DFT results

Q: What does PBE0 give for Ag4V2O7 in Pbca (remark: it relaxed far from the starting structure)?
A: The formation energy per atom is -1.39 eV/atom.

Task: estimate the DFT (r2SCAN) result for CoNi3Si4 in P21/m.
Answer: shear modulus G 90.2 GPa, Young's modulus E 234 GPa, Poisson coefficient 0.29, calculated density 6.11 g cm⁻³, B 189 GPa and universal anisotropy 3.0

Q: What does DFT (r2SCAN) give for Al6Ga3Zn2 in R-3m?
A: The worst-axis ρ_0λ is 6.88 ×10⁻¹⁶ Ω m².

Q: What does r2SCAN+U give for KNa2CeI6 in R3?
A: The potassium electric field gradient (V_zz) is 0.33 ×10²¹ V/m², the EFG asymmetry parameter η at the K site is 0.00, the modulus of the potassium nuclear quadrupole coupling e²Qq/h is 0.480 MHz and the K NQR frequency ν_NQR (highest line) is 0.240 MHz.

Task: estimate the DFT (r2SCAN) result for C3NbZr2 in Pnma.
Answer: worst-axis ρ_0λ 17.4 ×10⁻¹⁶ Ω m²

Task: estimate the r2SCAN+rVV10 result for HgPtCl5 in C2/c.
Answer: formation energy per atom -0.66 eV/atom

Task: estimate the r2SCAN+rVV10 result for CaV2O6 in C2/m.
Answer: lattice thermal conductivity along the most conductive direction at room temperature (BTE, r2SCAN) 5.95 W/(m K)

Task: estimate the DFT (r2SCAN) result for Hg2SnSiP4 in I-4.
Answer: relative change in cell parameter a (%) for a relative volume change of 1% 0.34 and percentage lattice strain Δc/c at 1% volume dilatation 0.33

Task: estimate the r2SCAN+SOC result for KP3Zn4 in R-3m (remark: The undoped crystal's own electrons and holes change the coefficient by 10 μV/K or more up to 10¹⁸ per cm³ at 600 K and up to 10¹⁹ at 900 K, and the second set's often at heavier doping and lower temperature too. Those values, of which some even have their sign reversed, hang on the gap, and on giving electrons and holes the same relaxation time. r2SCAN usually makes a gap too narrow. HSE06 gives these bands a gap of 1.17 eV).
Answer: number density of carriers of each sign without doping at 600 K 1.2e+17 per cm³ and number density of carriers of each sign without doping at 900 K 2.2e+18 per cm³

Task: estimate the PBEsol+D3 result for GeKP in P63mc.
Answer: direction-averaged hole mass m_h (harmonic mean) 0.346 m_e

Q: What does r2SCAN+SOC give for Ag2SiTe3 in Cmc21 (remark: The undoped crystal's own electrons and holes change the coefficient by 10 μV/K or more up to 10¹⁹ per cm³ at 900 K, and the second set's often at heavier doping and lower temperature too. Those values hang on the gap, and on giving electrons and holes the same relaxation time. r2SCAN usually makes a gap too narrow. HSE06 gives these bands a gap of 1.12 eV)?
A: The intrinsic Seebeck coefficient at 600 K with DOS scattering is -341 μV K⁻¹ and the intrinsic Seebeck coefficient at 900 K with DOS scattering is -130 μV K⁻¹.

Q: What does r2SCAN+D4 give for BeCd4Se3Te2 in Imm2 (remark: doubtful: it includes the strain energy of another functional's geometry)?
A: The formation energy per atom is -0.62 eV/atom.

Task: estimate the DFT (r2SCAN) result for GaSnF5 in C2/c.
Answer: electron effective mass m_n* (density of states) 1.2 m_e, conduction band effective density of states N_c at room temperature 3.2e+19 per cm³, CB1–CB2 separation 0.81 eV, effective hole mass 4.6 m_e, m_dh* 14 m_e and effective valence band density of states (300 K) 1.3e+21 per cm³

Task: estimate the r2SCAN+U result for BaCo2CuF8 in P-1.
Answer: bulk elastic modulus 42 GPa

Task: estimate the DFT-PBEsol result for AlMo2 in P63/mmc.
Answer: density of states N(E) averaged over approximately E_F ± 0.2 eV 0.821 states/eV per atom, Drude plasma energy ħω_p averaged over directions 4.951 eV, ħω_p,ab 4.941 eV, intraband plasma energy for polarisation parallel to the c axis 4.972 eV, mean ρ_0 × λ over crystal directions 8.855 10⁻¹⁶ Ω m² and bulk resistivity × MFP, basal plane 8.464 10⁻¹⁶ Ω m²

Q: What does hybrid DFT (HSE06) give for a pair made of silicon-site gallium and silicon-site arsenic (GaSi–AsSi) in quartz (O2Si) in P3221 (remark: shallow levels aren't counted)?
A: The q_max (most positive stable charge) is 1 e and the lowest stable charge state is -2 e.